{"formula": "Mg2PdIn intermetallic", "sg": "No. 216", "xc": "DFT (r2SCAN)", "volume of the unit cell (16 atoms) [Å³]": 291.5}
{"formula": "SbB2N3", "sg": "C2/m", "xc": "PET-OMat-S (machine-learned potential)", "remark": "doubtful: it relaxed to a cell whose proportions differ from the given one's by over 8%", "unit cell volume (Z = 4) [Å³]": 350.2}
{"formula": "CaZrZnGa intermetallic", "sg": "No. 216", "xc": "DFT (r2SCAN)", "unit-cell volume (Z = 4) [Å³]": 330.0}
{"formula": "CrMn8 intermetallic", "sg": "No. 139", "xc": "PET-OMat-S (machine-learned potential)", "volume of the conventional unit cell (Z = 2) [Å³]": 197.5}
{"formula": "ordered K0.5Na0.5CrF4", "sg": "No. 71", "xc": "PET-OMat-S (machine-learned potential)", "unit cell volume [Å³]": 366.6, "number of atoms in the cell": 24, "volume per atom [Å³]": 15.27}
{"formula": "FeTi2Te4", "sg": "C2/m", "xc": "vdW-DF-C09", "volume of the unit cell (Z = 2) [Å³]": 305.2}
{"formula": "Sn3MoSe6Te2", "sg": "No. 6", "xc": "rev-vdW-DF2", "conventional cell volume [Å³]": 314.0, "number of atoms in the cell": 12}
{"formula": "ordered Sn0.5Si0.5O2", "sg": "No. 5", "xc": "PBEsol+D3", "unit cell volume [Å³]": 383.8, "number of atoms in the cell": 24, "volume per atom [Å³]": 15.99}
{"formula": "indium telluride (In2Te3)", "sg": "No. 44", "xc": "DFT (r2SCAN)", "conventional cell volume [Å³]": 372.7, "number of atoms in the cell": 10}
{"formula": "copper zinc tantalum selenide (CuZnTaSe4)", "sg": "No. 23", "xc": "vdW-DF-cx", "cell volume V [Å³]": 347.2, "number of formula units Z": 2}
{"formula": "nickel silicide (NiSi2)", "sg": "No. 225", "xc": "DFT (LDA)", "unit cell volume (12 atoms) [Å³]": 152.8}
{"formula": "TiPdSi2", "sg": "Pmn21", "xc": "PET-MAD-S 1.6 (machine-learned potential)", "volume of the unit cell [Å³]": 114.1, "number of formula units Z": 2, "volume per atom [Å³]": 14.27}
{"formula": "C18H10Cl2O2Te2", "sg": "No. 2", "xc": "rVV10", "cell volume (34 atoms) [Å³]": 407.0}
{"formula": "Cu2AgZn", "sg": "P4mm", "xc": "AM05", "cell volume (4 atoms) [Å³]": 52.95}
{"formula": "Zn4Al", "sg": "Cmmm", "xc": "PET-OMat-S (machine-learned potential)", "cell volume [Å³]": 170.2, "number of atoms in the cell": 10, "volume per atom [Å³]": 17.02}
{"formula": "Y2AlBN4", "sg": "No. 187", "xc": "DFT (r2SCAN)", "volume of the unit cell (8 atoms) [Å³]": 116.2}
{"formula": "V6C3N2", "sg": "No. 12", "xc": "PET-OMAD-S (machine-learned potential)", "unit cell volume [Å³]": 204.9, "number of formula units Z": 2}
{"formula": "ZrTiV3Co intermetallic", "sg": "No. 160", "xc": "DFT-PBEsol", "unit cell volume (hexagonal axes) [Å³]": 261.8, "number of atoms in the cell": 18}
{"formula": "tantalum molybdenum selenide (TaMoSe4)", "sg": "No. 187", "xc": "PBE+D3(BJ)", "unit cell volume [Å³]": 123.3, "number of atoms in the cell": 6}
{"formula": "calcium scandium tantalum oxide (Ca2ScTaO6)", "sg": "No. 25", "xc": "MACE-MPA-0 (machine-learned potential)", "volume of the conventional unit cell (10 atoms) [Å³]": 136.1}
{"formula": "Fe5RuAl6", "sg": "P2/m", "xc": "DFT (r2SCAN)", "unit cell volume [Å³]": 149.6, "number of atoms in the cell": 12}
{"formula": "Pt4In", "sg": "Imma", "xc": "PET-OMat-S (machine-learned potential)", "unit-cell volume [Å³]": 334.0, "number of formula units Z": 4, "volume per atom [Å³]": 16.70}
{"formula": "potassium carbide (KC)", "sg": "No. 216", "xc": "DFT-PBEsol", "remark": "doubtful", "conventional cell volume [Å³]": 260.5, "number of formula units Z": 4}
{"formula": "Ca2Sb2O7", "sg": "No. 74", "xc": "DFT (r2SCAN)", "cell volume (44 atoms) [Å³]": 560.6}
{"formula": "RbPt2Te3", "sg": "R-3m", "xc": "r²SCAN+rVV10", "unit cell volume (hexagonal axes, 36 atoms) [Å³]": 1103}
{"formula": "RuV2NbO8", "sg": "Cmmm", "xc": "DFT-PBEsol", "unit cell volume [Å³]": 245.1, "number of atoms in the cell": 24}
{"formula": "beta-NaFeO2", "xc": "DFT-PBE", "unit cell volume [Å³]": 221.1, "number of atoms in the cell": 16, "volume per atom [Å³]": 13.82}
{"formula": "In3Ga3NP4As", "sg": "No. 1", "xc": "r²SCAN+D4", "volume of the conventional unit cell (12 atoms) [Å³]": 253.9}
{"formula": "hafnium cobalt silicide (Hf2Co3Si4)", "sg": "No. 164", "xc": "DFT-PBEsol", "cell volume V (Z = 1) [Å³]": 132.5}
{"formula": "TaRu3Zn2 intermetallic", "sg": "No. 123", "xc": "hybrid DFT (HSE06)", "volume of the unit cell [Å³]": 85.02, "number of formula units Z": 1}
{"formula": "rubidium zinc oxide (Rb2Zn2O3)", "sg": "No. 12", "xc": "hybrid DFT (HSE06)", "unit cell volume [Å³]": 233.8, "number of atoms in the cell": 14}
{"formula": "CaCuPH", "sg": "No. 186", "xc": "DFT (r2SCAN)", "unit cell volume [Å³]": 125.0, "number of formula units Z": 2, "volume per atom [Å³]": 15.62}